r²SCAN+SOC predicts that Cu$_{2}$TlAlSe$_{2}$S$_{2}$ [P1, no. 1] has an energy relative to the composition-weighted average of Cu$_{2}$TlAlSe$_{4}$ and Cu$_{2}$TlAlS$_{4}$ in their I-4 forms of 2.191 meV atom⁻¹.